First-principles data

V₈GaC₄(010) surface [C2/m], top layer V₈GaC₄, then V₈GaC₄; r2SCAN; isotropic surface stress f (tensile positive) -0.1 N/m
hexagonal Laves phase ScFe₂ [P6₃/mmc]; r2SCAN; modulus of rigidity (G) 54.4 GPa; E 141 GPa; Poisson's ratio ν 0.29; density 5.93 g/cc; K 112 GPa; elastic anisotropy index Aᵁ 0.20
Rb₃V₂Cl₉ [P6₃/mmc]; HSE06; magnitude of the largest V magnetic moment within atomic spheres 1.71 μB
Ba3In2NpO9 [P-3m1]; r2SCAN; me* (DOS) 17 mₑ; conduction band effective density of states Nc at room temperature 1.8e+21 cm⁻³; energy separation to the next conduction band of the same spin 0.00 eV; hole effective mass mp* 6.3 mₑ; hole density-of-states effective mass 7.5 mₑ; NV (300 K) 5.1e+20 cm⁻³
Rb₂PtF₆ (rubidium hexafluoroplatinate(IV)) [P3̄m1]; r2SCAN; gravimetric heat capacity at constant volume (298 K) 0.402 kJ/(kg K)
La₂RuIr₃Ge₄ [P4̄m2]; r2SCAN; electronic density of states at the Fermi level N(EF) 0.48 per eV per atom
Ca₂SnO₄ (calcium orthostannate) [Pbam], biaxially strained by -1.5% in the (001) plane; r2SCAN; lowest optical-branch frequency at the BZ center (negative for an imaginary mode) 110.3 1/cm
Be₈Ni₈Cr₁₄UO₄₀ [P2/m]; r2SCAN; volume 10 Å³/atom